Computed values

Crystal, Space group, Method, Result
zincblende CaAs, -, DFT (PBEsol), conventional cell volume (Z = 4) 292.6 Å³; volume per atom 36.58 Å³
In₂SiS₅, P1, r2SCAN+rVV10, unit cell volume (64 atoms) 1509 Å³
LiIrSe₂, P-3m1, DFT (PBEsol), unit cell volume (Z = 1) 70.61 Å³
LaFeCo₂, R-3m, optPBE-vdW, unit cell volume (hexagonal axes) 214.4 Å³; number of formula units Z 3; volume per atom 17.86 Å³